Q: What does HSEsol give for orthorhombic AgBr2Cl2Y (Cmmm)?
A: The volume of the unit cell (Z = 2) is 345.4 Å³.

Task: estimate the PBE result for rhombohedral ordered Hg0.5Zn0.5Se0.5Te0.5 (R3m).
Answer: unit cell volume (hexagonal axes, 12 atoms) 358.7 Å³ and volume per atom 29.90 Å³

Q: What does r2SCAN give for MgNiZn11 (C2/m)?
A: The unit-cell volume (Z = 2) is 376.0 Å³ and the volume per atom is 14.46 Å³.

Task: estimate the MS1 result for orthorhombic gallium(III) telluride (Ga2Te3) (Imm2).
Answer: unit cell volume 327.7 Å³ and number of formula units Z 2

Task: estimate the r2SCAN result for trigonal intermetallic RuAgCu2 (P3m1).
Answer: volume of the unit cell (Z = 1) 54.37 Å³

Task: estimate the PBEsol result for rhombohedral magnesium cadmium tin selenide MgCd2Sn2Se5 (R3m).
Answer: volume of the unit cell (hexagonal axes) 706.3 Å³ and number of atoms in the cell 30

Q: What does HSE06 give for Cd2Si2PSb3 (C2)?
A: The unit cell volume (16 atoms) is 443.3 Å³.

Q: What does r2SCAN give for hexagonal copper(I) fluoride (CuF) (P63mc)?
A: The conventional cell volume (Z = 2) is 45.35 Å³.

Task: estimate the PBEsol result for orthorhombic gallium(II) sulfide (GaS) (Pnnm).
Answer: cell volume V (Z = 4) 160.2 Å³ and volume per atom 20.02 Å³

Task: estimate the r2SCAN+U result for monoclinic manganese rhodium zirconium oxide MnRhZrO5 (Cc).
Answer: cell volume V (Z = 4) 364.2 Å³

Q: What does PBE give for In2Ga3N2As3 (Imm2)?
A: The cell volume is 405.5 Å³ and the number of formula units Z is 2.

Task: estimate the PET-OMAD-S (machine-learned potential) result for rhombohedral AgBrClNa (R3m).
Answer: conventional cell volume (hexagonal axes) 272.9 Å³ and number of formula units Z 3

Task: estimate the r2SCAN+rVV10 result for beta-sodium disulfide (P63/mmc).
Answer: unit cell volume (Z = 2) 172.2 Å³

Task: estimate the PBEsol result for In3AlP2Sb2 (Cm).
Answer: cell volume V 895.9 Å³, number of formula units Z 4 and volume per atom 28.00 Å³

Q: What does PBEsol give for tetragonal ordered Al0.25Ga0.75Y (P4/mmm)?
A: The unit-cell volume is 176.7 Å³ and the number of atoms in the cell is 8.

Task: estimate the r2SCAN result for monoclinic platinum indium silicide PtInSi2 (P21/c).
Answer: unit cell volume 601.9 Å³ and number of formula units Z 8